DFT results

We ran hybrid DFT (HSE06) on LuTiNbO6 (Imm2) and found that its unit cell volume (18 atoms) is 184.7 Å³ and its volume per atom is 10.26 Å³.
When YPo (Fm-3m, #225) is calculated with HISS, the volume of the unit cell is 250.8 Å³, the number of formula units Z is 4 and the volume per atom is 31.35 Å³.